| Formula | Symmetry | System | Functional | Remark | Result | experiment |
|---|---|---|---|---|---|---|
| Co5B2 | Cmmm | - | PBEsol+DMFT | - | Sommerfeld coefficient γ 51.282 mJ/(mol K²) | - |
| Co2U3Ge7 | Cmmm | - | r2SCAN meta-GGA | - | energy above hull (E_hull) 0.0 meV per atom; cohesive energy 4.81 eV/atom; D(EF) 0.40 per eV per atom; bare linear specific-heat coefficient γb 11.4 mJ/(mol K²); volumetric mass density 10.21 g cm⁻³; energy of formation including the spin-orbit interaction -0.398 eV/atom | - |
| Ag2AuF8 | C2/m | - | r2SCAN meta-GGA | - | energy above hull (E_hull) 44 meV per atom; cohesive energy 2.66 eV/atom; D(EF) 0.20 per eV per atom; bare linear specific-heat coefficient γb 5.1 mJ/(mol K²); volumetric mass density 5.87 g cm⁻³; energy of formation including the spin-orbit interaction -1.214 eV/atom | - |
| La2GdO3 | Immm | - | r²SCAN, harmonic | - | ratio of the frequencies just above and just below the lowest phonon gap in r2SCAN (1 for a gapless spectrum) 1.35; ZPVE (r²SCAN) 39.6 meV per atom; harmonic vibrational entropy at 298 K from r2SCAN 176.4 J/(mol K); volumetric lattice heat capacity CV/V at 298 K from r2SCAN harmonic phonons 2.303 MJ/(m³·K) | - |
| Ca2NiAl3 | P63/mmc | - | r2SCAN meta-GGA | - | energy above hull (E_hull) 36 meV per atom; cohesive energy 3.66 eV/atom; D(EF) 0.45 per eV per atom; bare linear specific-heat coefficient γb 6.30 mJ/(mol K²); volumetric mass density 3.14 g cm⁻³ | - |
| amorphous Ti-Cu-B (33 at.% Cu and 10 at.% B, balance Ti) | - | - | r2SCAN meta-GGA | a learned potential made the glass | vibrational entropy at room temperature 3.51 k_B per atom; zero-point energy 40.1 meV per atom | - |
| ReOF3 | P42/mnm | - | r²SCAN+rVV10 | - | energy above hull (E_hull) 25 meV per atom; cohesive energy 4.87 eV/atom; D(EF) 0.25 per eV per atom; bare linear specific-heat coefficient γb 2.90 mJ/(mol K²); volumetric mass density 7.02 g cm⁻³; energy of formation including the spin-orbit interaction -2.158 eV/atom | - |
| Co2NiSi2 | P4/mbm | - | r2SCAN meta-GGA | - | energy above hull (E_hull) 108 meV per atom; cohesive energy 5.03 eV/atom; D(EF) 0.54 per eV per atom; bare linear specific-heat coefficient γb 6.30 mJ/(mol K²); volumetric mass density 7.17 g cm⁻³ | - |
| BiPdSr | I41md | - | r²SCAN+rVV10 | - | energy above hull (E_hull) 30 meV per atom; cohesive energy 3.78 eV/atom; D(EF) 0.37 per eV per atom; bare linear specific-heat coefficient γb 2.64 mJ/(mol K²); volumetric mass density 7.87 g cm⁻³; energy of formation including the spin-orbit interaction -0.784 eV/atom | - |
| Al3Ta5 | Cmmm | - | r2SCAN meta-GGA | - | energy above hull (E_hull) 72 meV per atom; cohesive energy 6.56 eV/atom; D(EF) 0.55 per eV per atom; bare linear specific-heat coefficient γb 10.32 mJ/(mol K²); volumetric mass density 12.02 g cm⁻³; energy of formation including the spin-orbit interaction -0.241 eV/atom | - |
| Cr4MnCuSe8 | F-43m | - | r2SCAN meta-GGA | - | energy above hull (E_hull) 1 meV per atom; cohesive energy 3.75 eV/atom; D(EF) 0.27 per eV per atom; bare linear specific-heat coefficient γb 8.8 mJ/(mol K²); volumetric mass density 5.48 g cm⁻³ | - |
| Pt2Sc2Sr | I4/mmm | - | r2SCAN meta-GGA | - | energy above hull (E_hull) 0.0 meV per atom; cohesive energy 5.31 eV/atom; D(EF) 0.56 per eV per atom; bare linear specific-heat coefficient γb 6.55 mJ/(mol K²); volumetric mass density 8.09 g cm⁻³; energy of formation including the spin-orbit interaction -1.059 eV/atom | - |
| Co4CuSe8 | F-43m | +2.4% uniaxial strain along [001] | PBEsol+DMFT | - | Sommerfeld coefficient γ 22.74 mJ/(mol K²) | - |
| ScZr5N6 | C2/m | - | r2SCAN meta-GGA | - | energy above hull (E_hull) 7 meV per atom; cohesive energy 7.10 eV/atom; D(EF) 0.28 per eV per atom; bare linear specific-heat coefficient γb 7.9 mJ/(mol K²); volumetric mass density 6.79 g cm⁻³ | - |
| SnTi6Hf | Amm2 | - | r2SCAN meta-GGA | - | energy above hull (E_hull) 74 meV per atom; cohesive energy 4.82 eV/atom; D(EF) 0.75 per eV per atom; bare linear specific-heat coefficient γb 14.08 mJ/(mol K²); volumetric mass density 6.57 g cm⁻³; energy of formation including the spin-orbit interaction -0.106 eV/atom | - |
| Sc6NiZn5 | Cmmm | - | r2SCAN meta-GGA | - | energy above hull (E_hull) 6 meV per atom; cohesive energy 3.43 eV/atom; D(EF) 0.64 per eV per atom; bare linear specific-heat coefficient γb 18.0 mJ/(mol K²); volumetric mass density 5.05 g cm⁻³ | - |
| MoTaSi2C4 | P3m1 | - | PBEsol+DMFT | - | Sommerfeld coefficient γ 7.464 mJ/(mol K²) | - |
| Pt3Ge2Si2 | C2/m | - | r2SCAN meta-GGA | - | energy above hull (E_hull) 67 meV per atom; cohesive energy 5.35 eV/atom; D(EF) 0.25 per eV per atom; bare linear specific-heat coefficient γb 4.06 mJ/(mol K²); volumetric mass density 11.24 g cm⁻³; energy of formation including the spin-orbit interaction -0.454 eV/atom | - |
| TiTe2 | R-3m | - | r²SCAN+rVV10 | - | energy above hull (E_hull) 12 meV per atom; cohesive energy 4.13 eV/atom; D(EF) 0.41 per eV per atom; bare linear specific-heat coefficient γb 2.85 mJ/(mol K²); volumetric mass density 5.94 g cm⁻³; energy of formation including the spin-orbit interaction -0.816 eV/atom | TiTe2 (CdI2 type, P-3m1): density 6.26 g/cm³ (X-ray diffraction); TiTe2 (P-3m1): cohesive energy 3.84 eV per atom (heats of formation), formation enthalpy -50.9 kcal/mol |
| InSc6S3 | P21/m | - | r2SCAN meta-GGA | - | energy above hull (E_hull) 94 meV per atom; cohesive energy 4.88 eV/atom; D(EF) 0.57 per eV per atom; bare linear specific-heat coefficient γb 13.3 mJ/(mol K²); volumetric mass density 3.86 g cm⁻³ | - |
| Ti4N | Pm-3m | - | PBEsol+DMFT | - | Sommerfeld coefficient γ 15.040 mJ/(mol K²) | - |
| Au6CuSb | P4/mmm | - | r2SCAN meta-GGA | - | energy above hull (E_hull) 93 meV per atom; cohesive energy 3.31 eV/atom; D(EF) 0.31 per eV per atom; bare linear specific-heat coefficient γb 5.92 mJ/(mol K²); volumetric mass density 15.86 g cm⁻³; energy of formation including the spin-orbit interaction 0.069 eV/atom | - |
| CoBa3C4 | P-1 | - | PBEsol+DMFT | - | Sommerfeld coefficient γ 19.200 mJ/(mol K²) | - |
| Cu4Sr2Ge3Si | P-4m2 | - | r2SCAN meta-GGA | - | energy above hull (E_hull) 74 meV per atom; cohesive energy 3.89 eV/atom; D(EF) 0.38 per eV per atom; bare linear specific-heat coefficient γb 8.9 mJ/(mol K²); volumetric mass density 6.20 g cm⁻³ | - |